{"formula": "monoclinic Br₈Cs₂Np", "sg": "C2/m, no. 12", "xc": "r²SCAN+rVV10", "sizes of spin moments (with spin-orbit coupling, Np) [μB]": 2.83, "net spin moment (with spin-orbit coupling) [μB per formula unit]": 2.88}